Computed values

We ran SevenNet-0 (machine-learned potential) on Ba2CeWS6 (space group P4/mmm, No. 123) and found that its volume of the conventional unit cell is 264.9 Å³ and its number of atoms in the cell is 10.